Task: estimate the r²SCAN+rVV10 with HSE06 band edges result for a cubic ScAl3(110) contact on tetragonal ZnSiAs2(101) (remark: this method failed a lab check: a barrier's change between two metals on one substrate).
Answer: electron barrier 0.86 eV and hole barrier 0.84 eV

Q: What does DFT (r2SCAN) give for Y2WO6 (P42/mnm)?
A: The density is 6.24 g/cm³, the energy above competing phases is 95 meV/atom and the cohesive energy is 6.92 eV/atom.
Experiment gives Y2WO6 (P21/m) a density of 6630 kg/m³.

Q: What does r²SCAN + spin-orbit coupling give for holes in AgCuS (Cmcm) (remark: The undoped crystal's own electrons and holes change the coefficient by 10 μV/K or more up to 10¹⁹ per cm³ at 600 K and up to 10²⁰ at 900 K, and the second set's often at heavier doping and lower temperature too. Those values, of which some even have their sign reversed, hang on the gap, and on giving electrons and holes the same relaxation time. r2SCAN usually makes a gap too narrow. HSE06 gives these bands a gap of 1.03 eV)?
A: The Seebeck coefficient at 600 K (doping 1e+19 per cm³) is 337 μV/K, the Seebeck coefficient at 600 K (doping 1e+20 per cm³) is 182 μV/K and the Seebeck coefficient at 600 K (doping 1e+21 per cm³) is 88 μV/K.

Q: What does r²SCAN+rVV10 give for a hexagonal Ti(0001)/tetragonal AlInAs2(112) [zincblende (110)] stack, lattice match 3?
A: The shortest distance across is 2.47 Å and the interface dipole is 0.0667 eV.

Q: What does r²SCAN+rVV10 and r²SCAN give for InSbSe (Cm)?
A: The elastic constant (C46) is 8.5 GPa.

Q: What does DFT-PBEsol give for AgReO4 (I41cd) (remark: doubtful: two programs disagree under PBEsol)?
A: The electron effective mass is 2.73 electron masses.

Task: estimate the HSE06+BSE result for Y2VSbO8 (I-4m2) (on the lattice of Y2VAsO8).
Answer: binding energy of the lowest direct exciton 2.069 eV, energy of the lowest bright exciton 3.699 eV and refractive index at 589 nm with excitons 1.984

Q: What does DFT (r2SCAN) give for a cubic Laves phase GdAl2(111) slab?
A: The surface energy is 1.31 J/m².

Q: What does DFT (r2SCAN) give for La on Hf's site next to W on Hf's site in HfZrO4 (Pc) (an ordered alloy) (remark: some electrons of La_Hf–W_Hf(-4) may be the host's own; some electrons of W_Hf(-3) may be the host's own)?
A: The binding energy (positive if they attract) (La_Hf(-1) + W_Hf(-3) → La_Hf–W_Hf(-4)) is 0.05 eV.

Task: estimate the DFT (r2SCAN) result for CrS2 (Fd-3m).
Answer: shear modulus 19.2 GPa, Young's modulus 51.0 GPa, Poisson ratio 0.33, density 3.53 g/cm³, hydrostatic bulk modulus 49.2 GPa and universal anisotropy index 0.02

Task: estimate the DFT (r2SCAN) result for Zr5Sn3B (P63/mcm).
Answer: plasma energy (a) 1.8 eV and plasma energy (c) 3.9 eV

Task: estimate the DD-RSH-CAM result for Mo_V in columbite-type ZnV2O6 (remark: further charges may be stable).
Answer: transition level above valence band (+1/0) 2.42 eV and transition level below conduction band (+1/0) 1.78 eV

Task: estimate the DFT (r2SCAN) result for La5Pd2In19 (P4/mmm).
Answer: mean Bader basin volume (La) 23.5 Å³, mean Bader basin volume (Pd) 21.9 Å³ and mean Bader basin volume (In) 26.8 Å³

Q: What does r²SCAN+U shifted to the HSE06 gap give for ZnMoF5 (P21/c)?
A: The onset of direct absorption at 1 per μm is 4.57 eV, the theoretical onset above band gap is 0.78 eV, the onset of direct absorption at 10 per μm is 7.36 eV, the direct absorption at 589 nm is 0.00 per μm and the efficiency of an ideal solar cell 0.5 μm thick by direct absorption is 0.0 %.

Q: What does r²SCAN+rVV10 give for Ni2FeSe3 (P21/m)?
A: The plasma frequency is 2.38 eV, the rms Fermi velocity is 2.64 ×10⁵ m/s, the resistivity times mean free path is 24.5 ×10⁻¹⁶ Ω m², the lowest plasma frequency is 1.49 eV, the highest plasma frequency is 3.28 eV and the resistivity times mean free path along best axis is 13.7 ×10⁻¹⁶ Ω m².

Task: estimate the DFT (r2SCAN) result for LaZnIn3 (I4mm).
Answer: interband ε2 (3 eV) 15 and interband ε2 (5 eV) 4.9

Q: What does vdW-DF-C09 give for a freestanding sheet of ordered SnS0.5Se1.5 (P2/m) (1 layer) (remark: doubtful: it includes the strain energy of another functional's geometry)?
A: The formation energy is -0.34 eV per atom.

Task: estimate the DFT (r2SCAN) result for Y3PdGe3 (C2/m).
Answer: states at the Fermi level 0.42 per eV per atom

Q: What does DFT (r2SCAN) give for Zn11Sn (I41/amd)?
A: The permittivity at 633 nm (ε1) is -43 and the permittivity at 633 nm (ε2) is 37.

Task: estimate the r²SCAN+U shifted to the HSE06 gap result for LaMgCrSnO6 (Pc).
Answer: refractive index at long wavelengths 2.02, electronic permittivity 4.08, refractive index at 589 nm 2.06, birefringence at long wavelengths 0.018, birefringence at 589 nm 0.017 and Abbe number 37

Task: estimate the DFT (r2SCAN) result for Ag2ZnO2 (C2/c).
Answer: density 6.26 g/cm³, energy above competing phases 98 meV/atom and cohesive energy 3.22 eV/atom

Task: estimate the r²SCAN+rVV10 result for SrSbAs (P21/m).
Answer: shear modulus 25.9 GPa, Young's modulus 64.5 GPa, Poisson ratio 0.25, density 5.51 g/cm³, hydrostatic bulk modulus 41.5 GPa and universal anisotropy index 0.51

Q: What does r²SCAN+rVV10 give for SrAgSb (P63/mmc)?
A: The shear modulus is 32 GPa and the Young's modulus is 80 GPa.

Q: What does r²SCAN+D3(BJ) give for InGa3Te2S2 (P3m1) (+1.12% shear strain between [1-100] and [11-20])?
A: The lowest optical phonon at the zone centre (negative if imaginary) is 19.55 cm⁻¹.